Computed values

Q: What does r²SCAN give for wurtzite-derived Mg2N3P?
A: The calculated Eg (nonpolar reference) is 2.74 eV.

Q: What does r²SCAN give for BaSrTi2O6 (barium strontium titanium oxide) [I4mm]?
A: The calculated Eg (nonpolar reference) is 2.21 eV.

Q: What does r2SCAN+rVV10 give for CdBeTe2 (cadmium beryllium telluride) [Pna21]?
A: The calculated Eg (nonpolar reference) is 1.01 eV.

Q: What does r2SCAN+U give for CaFe2F10 (calcium iron fluoride) [Pc]?
A: The calculated Eg (nonpolar reference) is 1.43 eV.